Simulation summary

Formula	Symmetry	Functional	Result
Ti₅ZrN₆	P-3m1	DFT (PBE)	unit-cell volume (Z = 1) 120.2 Å³
Ca₂ScPd₅Zn₂	P4/mbm	r2SCAN meta-GGA	unit-cell volume 359.6 Å³; number of formula units Z 2; volume per atom 17.98 Å³
WRh₂	Immm	r2SCAN meta-GGA	unit-cell volume (Z = 2) 86.04 Å³; volume per atom 14.34 Å³
CdMnZnTe3	Imm2	DFT (PBEsol)	unit-cell volume 366.1 Å³; number of atoms in the cell 12; volume per atom 30.51 Å³
AlZrZnSn	Pmmm	r2SCAN meta-GGA	unit-cell volume 74.50 Å³; number of formula units Z 1
TaW2S4	C2/m	r2SCAN meta-GGA	unit-cell volume 231.2 Å³; number of atoms in the cell 14
Sc₃In₂GaN₆	R3	MACE-MPA-0 (machine-learned potential)	unit-cell volume (hexagonal axes) 519.1 Å³; number of atoms in the cell 36
Ba₃SrV₂O₈	Amm2	PET-OMat-S (machine-learned potential)	unit-cell volume (28 atoms) 430.4 Å³; volume per atom 15.37 Å³